Simulation summary

According to MACE-MPA-0 (machine-learned potential), tetragonal MnFe$_2$Ni$_2$ (space group P4/mmm) (remark: doubtful: it relaxed to a cell whose proportions differ from the given one's by over 8%) has a conventional cell volume (10 atoms) of 113.7 Å³. According to vdW-DF-cx, hexagonal Hf$_6$PtAl$_2$ (space group P-62m) has a unit cell volume of 177.7 Å³ and a number of formula units Z of 1. According to PET-MAD-S 1.6 (machine-learned potential), monoclinic Rb$_2$Te$_5$ (space group C2/m) has a unit cell volume (14 atoms) of 559.5 Å³. At the HISS level, orthorhombic CoPt$_2$Cu (space group Pmmm) shows a unit cell volume of 55.44 Å³, a number of atoms in the cell of 4 and a volume per atom of 13.86 Å³. According to r2SCAN, orthorhombic BaPdF$_4$ (space group Fddd) has a volume of the conventional unit cell (Z = 8) of 822.2 Å³ and a volume per atom of 17.13 Å³. At the HSE06 level, monoclinic ordered CuGa$_2$PSe$_{1.5}$S$_{0.5}$ (space group C2) shows a unit cell volume of 504.0 Å³, a number of atoms in the cell of 24 and a volume per atom of 21.00 Å³. At the r2SCAN level, CaLaYCu6 (space group P6/mmm) shows a unit cell volume (18 atoms) of 348.3 Å³. According to r2SCAN, monoclinic LiV$_7$O$_{16}$ (space group Pm) has a cell volume (24 atoms) of 269.8 Å³ and a volume per atom of 11.24 Å³. According to PBEsol, tetragonal W$_2$GaSi$_3$ (space group P4mm) has a unit cell volume (6 atoms) of 82.66 Å³. At the PBEsol level, tetragonal TiNbO$_4$ (space group I-4m2) shows a cell volume of 145.6 Å³ and a number of atoms in the cell of 12. At the PBE+D3(BJ) level, As2F2NbSb (space group P-6m2, no. 187) shows a unit cell volume (Z = 1) of 105.6 Å³. According to PBEsol, BaCaZnTe3 (space group Cmcm) has a conventional cell volume of 764.4 Å³ and a number of formula units Z of 4. At the r2SCAN level, orthorhombic BaFe$_2$GeSe$_6$ (space group I222) shows a volume of the unit cell (Z = 4) of 1178 Å³ and a volume per atom of 29.44 Å³. According to r2SCAN+D3(BJ)-ATM, VO2 (space group P21/c) has a unit cell volume of 109.0 Å³, a number of atoms in the cell of 12 and a volume per atom of 9.081 Å³. At the MACE-MPA-0 (machine-learned potential) level, monoclinic MgSiO$_3$ (space group P2$_1$/c) shows a volume of the unit cell of 874.0 Å³ and a number of atoms in the cell of 80. At the r2SCAN+rVV10 level, tetragonal ReTe$_2$Cl$_4$ (space group I-4) shows a volume of the conventional unit cell (Z = 8) of 1588 Å³. At the PET-OMAD-S (machine-learned potential) level, trigonal ordered Ba$_{0.5}$Sr$_{0.5}$AgAs (space group P-3m1) shows a cell volume V of 152.7 Å³ and a number of atoms in the cell of 6. According to r2SCAN, rhombohedral AgSn$_2$Sb (space group R-3m) has a unit cell volume (hexagonal axes, Z = 3) of 314.1 Å³. According to PBEsol, cubic NaAu$_2$Sb (space group Fm-3m) has a cell volume V of 316.1 Å³ and a number of atoms in the cell of 16. According to r2SCAN+D3(BJ), orthorhombic Sr$_2$Mg$_2$SiGe (space group Pmc2$_1$) has a unit-cell volume of 301.4 Å³, a number of formula units Z of 2 and a volume per atom of 25.12 Å³. At the EAM (force field) level, rhombohedral CoNi$_3$ (space group R-3m) shows a unit cell volume (hexagonal axes) of 132.9 Å³ and a number of atoms in the cell of 12. At the r2SCAN level, In3GaP4 (space group P-43m) shows a cell volume V of 194.4 Å³ and a number of formula units Z of 1. At the SevenNet-l3i5 (machine-learned potential) level, monoclinic GeZr$_2$O$_6$ (space group C2) (remark: doubtful) shows a unit cell volume (18 atoms) of 415.2 Å³ and a volume per atom of 23.07 Å³. According to EAM (force field), rhombohedral Co$_2$CuAl$_2$ (space group R-3m) has a unit cell volume (hexagonal axes) of 198.9 Å³, a number of formula units Z of 3 and a volume per atom of 13.26 Å³.